{"compound": "Y₆C₂Te₃Se", "space_group": "C2/m", "method": "HSE06", "calculated energy band gap [eV]": 0.00}